Computed values

scandium vanadium fluoride Sc₂V₃F₁₅ in No. 25 / r²SCAN+U / lead of parallel spins over the best other order: -9.8 meV per magnetic atom
lithium osmium tungsten oxide LiOsWO₆ in No. 102 / r²SCAN / lead of parallel spins over the best other order: -138 meV per magnetic atom
Sc₃Co₄Al intermetallic in No. 139 / r²SCAN / lead of parallel spins over the best other order: -64 meV per magnetic atom
F₆Fe₂He in No. 225 / r²SCAN+U / lead of parallel spins over the best other order: -172.6 meV per magnetic atom
cadmium manganese oxide CdMn₂O₃ in No. 44 / r²SCAN+U / lead of parallel spins over the best other order: -91 meV per magnetic atom
silver fluoride AgF₂ in No. 64 / r²SCAN / lead of parallel spins over the best other order: -67.4 meV per magnetic atom
LiFeTiO4 in Cm / r²SCAN+U (remark: the magnetic order is undecided) / lead of parallel spins over the best other order: -81 meV per magnetic atom
LaScSb in I4/mmm / r²SCAN+rVV10 / lead of parallel spins over the best other order: 6 meV per magnetic atom
OTeU in No. 129 / HSE06 / lead of parallel spins over the best other order: 4 meV per magnetic atom
iron vanadium oxide Fe₂V₄O₁₃ in No. 10 / r²SCAN+U / lead of parallel spins over the best other order: -176 meV per magnetic atom
F₃FeNiO in No. 12 / r²SCAN+rVV10 / lead of parallel spins over the best other order: -105 meV per magnetic atom
TiCl2F in P42/mmc / r²SCAN+rVV10 (remark: the magnetic order is undecided) / lead of parallel spins over the best other order: 0.0 meV per magnetic atom
Ba2CoO3I in P4/nmm / r²SCAN+U+rVV10 / lead of parallel spins over the best other order: -166 meV per magnetic atom
cesium manganese tungsten chloride CsMnWCl₇ in No. 131 / r²SCAN+rVV10 / lead of parallel spins over the best other order: -8 meV per magnetic atom
sodium uranium fluoride Na₂UF₆ in No. 147 / r²SCAN+U (remark: the magnetic order is undecided) / lead of parallel spins over the best other order: -0.4 meV per magnetic atom
monoclinic Eu₂O₄Si / r²SCAN / lead of parallel spins over the best other order: 6 meV per magnetic atom